We ran r²SCAN on CaZnWO5 (#12) and found that its self-trapping energy EST for electrons is 1.07 eV, its electron polaron level below the CBM is 2.41 eV and its self-trapping energy of a metal- or metalloid-centered electron polaron is 1.07 eV.
We ran r²SCAN on Tl3InTiGeO10 (Pmc21) (remark: no self-trapped carrier was found) and found that its self-trapping energy EST for electrons is 0.00 eV.